DFT results

| crystal | functional | unit cell volume [Å³] | number of formula units Z | volume per atom [Å³] |
|---|---|---|---|---|
| cubic perovskite PaRbO3 | r²SCAN | 84.15 | 1 | 16.83 |